First-principles data

- Cs2Ag2MnBr6 [R-3m]: r²SCAN+U+rVV10 electron density-of-states effective mass 0.29 m_e, 300 K effective density of conduction-band states NC 3.9e+18 per cm³, spacing of the two lowest conduction bands in the spin channel of the CBM 1.12 eV, hole mass 1.3 m_e, mdh* 2.4 m_e, VB effective density of states at 300 K 9.1e+19 per cm³
- Hf2VCN2 [P3m1]: MACE-MPA-0 (machine-learned potential) heat of formation -1.30 eV/atom